Calculated properties

Ta₂Zn₄O₉ [P-3c1], temperature: 300 / Boltzmann equation in the hybrid HSE06 / mean lattice thermal conductivity at 300 K by the Boltzmann equation in HSE06 2.77 W/(m K) / lattice thermal conductivity in its worst direction at 300 K by the Boltzmann equation in HSE06 2.68 W/(m K) / ratio of the best direction's lattice thermal conductivity to the worst's at 300 K by the Boltzmann equation in HSE06 1.10 / mean width of the phonons, as a share of their frequency, at 300 K by the Boltzmann equation in HSE06 4.75 % / share of the lattice thermal conductivity that is tunnelling between modes at 300 K by the Boltzmann equation in HSE06 24.51 %
Al₃AgAs₂Te₂ [P-4m2], temperature: 300 / Boltzmann equation in the hybrid HSE06 / mean lattice thermal conductivity at 300 K by the Boltzmann equation in HSE06 3.38 W/(m K) / lattice thermal conductivity in its worst direction at 300 K by the Boltzmann equation in HSE06 1.49 W/(m K) / ratio of the best direction's lattice thermal conductivity to the worst's at 300 K by the Boltzmann equation in HSE06 2.91 / mean width of the phonons, as a share of their frequency, at 300 K by the Boltzmann equation in HSE06 1.68 % / share of the lattice thermal conductivity that is tunnelling between modes at 300 K by the Boltzmann equation in HSE06 2.65 %
BaBi3Ge3As5O24 [P3], temperature: 300 / Boltzmann equation in the hybrid HSE06 / mean lattice thermal conductivity at 300 K by the Boltzmann equation in HSE06 5.89 W/(m K) / lattice thermal conductivity in its worst direction at 300 K by the Boltzmann equation in HSE06 2.96 W/(m K) / ratio of the best direction's lattice thermal conductivity to the worst's at 300 K by the Boltzmann equation in HSE06 2.48 / mean width of the phonons, as a share of their frequency, at 300 K by the Boltzmann equation in HSE06 1.23 % / share of the lattice thermal conductivity that is tunnelling between modes at 300 K by the Boltzmann equation in HSE06 8.18 %
NbRhO₄ [I4₁md], temperature: 300 / Boltzmann equation in the hybrid HSE06 / mean lattice thermal conductivity at 300 K by the Boltzmann equation in HSE06 10.79 W/(m K) / lattice thermal conductivity in HSE06 at 300 K in the worst direction 9.80 W/(m K) / ratio of the best direction's lattice thermal conductivity to the worst's at 300 K by the Boltzmann equation in HSE06 1.14 / mean width of the phonons, as a share of their frequency, at 300 K by the Boltzmann equation in HSE06 1.87 % / share of the lattice thermal conductivity that is tunnelling between modes at 300 K by the Boltzmann equation in HSE06 5.60 %